DFT results

crystal	symmetry	method	result	observed
gadolinium tungstate	Pbcn, no. 60	DFT (r2SCAN)	energy above the convex hull 32 meV per atom; cohesive energy per atom 6.69 eV/atom; mass per unit volume 4.73 g cm⁻³; energy of formation including the spin-orbit interaction -2.795 eV/atom	Gd2W3O12 (C2/c): density 7470 kg/m³, formation enthalpy -4607 kJ/mol (298 K)
trigonal tellurium	P3<sub>1</sub>21, no. 152	r2SCAN+rVV10	energy above the convex hull 0.0 meV per atom; cohesive energy per atom 2.51 eV/atom; mass per unit volume 6.19 g cm⁻³	cohesive energy 199 kJ/mol (standard atomisation enthalpy), density 6.24 g/cm³ (hexagonal-rhombohedral, metallic)
AcHSe	P63/mmc	DFT (r2SCAN)	energy above the convex hull 0.0 meV per atom; cohesive energy per atom 4.56 eV/atom; mass per unit volume 7.68 g cm⁻³; energy of formation including the spin-orbit interaction -1.758 eV/atom	-
CdBiLiF<sub>6</sub>	P-31c, no. 163	DFT (r2SCAN)	energy above the convex hull 58 meV per atom; cohesive energy per atom 3.77 eV/atom; mass per unit volume 5.78 g cm⁻³; energy of formation including the spin-orbit interaction -2.572 eV/atom	-
K3AsS3	P213	r2SCAN+rVV10	energy above the convex hull 0.0 meV per atom; cohesive energy per atom 3.28 eV/atom; mass per unit volume 2.39 g cm⁻³	-
La<sub>2</sub>Si<sub>3</sub>O<sub>9</sub>	C2/m, no. 12	DFT (r2SCAN)	energy above the convex hull 72 meV per atom; cohesive energy per atom 6.71 eV/atom; mass per unit volume 5.35 g cm⁻³	-
InSr<sub>2</sub>LiI<sub>6</sub>	R3, no. 146	r2SCAN+rVV10	energy above the convex hull 54 meV per atom; cohesive energy per atom 3.18 eV/atom; mass per unit volume 4.21 g cm⁻³; energy of formation including the spin-orbit interaction -1.473 eV/atom	-
PdLa<sub>2</sub>Se<sub>3</sub>	Pnma, no. 62	r2SCAN+rVV10	energy above the convex hull 46 meV per atom; cohesive energy per atom 5.42 eV/atom; mass per unit volume 6.94 g cm⁻³	-